First-principles data

At the r2SCAN+U, by a search for non-collinear orders level, FeGeO3 clinopyroxene shows a net moment with spins free to turn of 0.00 μB per formula unit.
At the r2SCAN, by a search for non-collinear orders level, TiV2O4 (space group P-3m1) shows a net moment with spins free to turn of 0.00 μB per formula unit.
According to r2SCAN+U, by a search for non-collinear orders, orthorhombic CuMg2O3 (space group Immm) has a net moment with spins free to turn of 0.00 μB per formula unit.